According to r2SCAN, TiAl3 (space group I4/mmm, no. 139) has a unit cell volume of 498.9 Å³ and a number of formula units Z of 8.
According to r2SCAN, Sc3VC4 (space group Immm, no. 71) has a cell volume V of 186.4 Å³ and a number of formula units Z of 2.
At the PBEsol level, TiIn7 (space group Fm-3m, no. 225) shows a cell volume (Z = 4) of 735.4 Å³ and a volume per atom of 22.98 Å³.
At the PET-OMat-S (machine-learned potential) level, Ge2ScSb3Se8 (space group C222, no. 21) shows a unit cell volume (28 atoms) of 731.5 Å³.
According to PBEsol, SrRh2 (space group P63/mmc, no. 194) has a unit-cell volume (12 atoms) of 221.2 Å³ and a volume per atom of 18.44 Å³.
At the r2SCAN+rVV10 level, Rb3ErAc2Se6 (space group C2/m) shows a unit-cell volume (24 atoms) of 810.0 Å³ and a volume per atom of 33.75 Å³.
According to r2SCAN, Ca2ZrMnO6 (space group Fm-3m, no. 225) (remark: not the ground state) has a cell volume of 476.6 Å³ and a number of formula units Z of 4.
At the r2SCAN level, KNaSe6At2 (space group R3, no. 146) shows a unit cell volume (hexagonal axes, 30 atoms) of 1195 Å³.
At the r2SCAN level, Ba2CuCoN2 (space group Fmmm, no. 69) shows a unit cell volume (48 atoms) of 976.8 Å³ and a volume per atom of 20.35 Å³.
According to PBEsol, SbF3 (space group Ama2) has a unit cell volume (Z = 4) of 260.2 Å³.
According to r2SCAN+rVV10, MnSn2S3 (space group Pnma, no. 62) has a unit cell volume of 576.2 Å³, a number of atoms in the cell of 24 and a volume per atom of 24.01 Å³.
At the r2SCAN+SOC level, In5PSb4 (space group R3m) shows a unit cell volume (hexagonal axes, 30 atoms) of 997.0 Å³.
According to PBEsol, CrS (space group P63/mmc, no. 194) (remark: not the ground state) has a unit cell volume (Z = 2) of 53.53 Å³.
At the PET-OMAD-S (machine-learned potential) level, NbAu2 (space group P6/mmm, no. 191) shows a volume of the conventional unit cell of 50.36 Å³, a number of formula units Z of 1 and a volume per atom of 16.79 Å³.
According to MACE-MPA-0 (machine-learned potential), SnSiGe2 (space group P-3m1, no. 164) has a unit cell volume of 203.2 Å³ and a number of atoms in the cell of 8.
According to r2SCAN, AgCuCdGeSe2S2 (space group C2, no. 5) has a unit-cell volume (16 atoms) of 366.6 Å³ and a volume per atom of 22.91 Å³.
According to r2SCAN+rVV10, C7H12ClNO6 (space group P-1, no. 2) has a conventional cell volume (Z = 2) of 477.9 Å³.
According to r2SCAN, ZnZr4S8 (space group R-3m, no. 166) has a volume of the conventional unit cell (hexagonal axes, 39 atoms) of 845.5 Å³ and a volume per atom of 21.68 Å³.
According to PET-MAD-S 1.6+D3(BJ) (machine-learned potential), As2S3 (space group P-1, no. 2) has a cell volume V of 493.4 Å³ and a number of formula units Z of 4.
According to r2SCAN, MgSc2O4 (space group Fd-3m, no. 227) has a unit cell volume of 668.6 Å³ and a number of formula units Z of 8.
At the HSE06+D3 level, Cl3F (space group Cmc21, no. 36) shows a volume of the unit cell (Z = 4) of 457.8 Å³.
At the SG4 level, Cs3K3As2 (space group R-3m, no. 166) shows a unit-cell volume (hexagonal axes) of 1222 Å³ and a number of formula units Z of 3.
According to PBEsol, Ru3Si (space group P4/mmm, no. 123) has a cell volume V (4 atoms) of 51.46 Å³ and a volume per atom of 12.87 Å³.
According to r2SCAN, GdCmCd4 (space group P6/mmm, no. 191) has a unit cell volume of 148.6 Å³ and a number of atoms in the cell of 6.
At the LDA level, LiLuTe2 (space group R-3m) shows a unit cell volume (hexagonal axes, 12 atoms) of 309.4 Å³.
At the SevenNet-l3i5 (machine-learned potential) level, RuCoNiSi6 (space group P3m1, no. 156) shows a volume of the unit cell of 122.8 Å³, a number of atoms in the cell of 9 and a volume per atom of 13.64 Å³.
At the LAK level, Li3Nb3Fe2OsSn3 (space group Imm2, no. 44) shows a unit cell volume (Z = 2) of 370.6 Å³.
According to r2SCAN, GaZr2TaO8 (space group I-4, no. 82) has a unit cell volume (24 atoms) of 259.9 Å³.
At the SevenNet-l3i5 (machine-learned potential) level, Mg4SnGeSi2O12 (space group P1) shows a unit cell volume of 246.9 Å³ and a number of formula units Z of 1.
At the PBEsol level, Pd3In (space group Pmm2, no. 25) shows a volume of the conventional unit cell (4 atoms) of 63.01 Å³.
According to r2SCAN+rVV10, gudmundite (FeSbS) has a cell volume (Z = 4) of 195.2 Å³.
At the r2SCAN level, Sr3PCl3 (space group Pm-3m, no. 221) shows a cell volume V (Z = 1) of 218.7 Å³.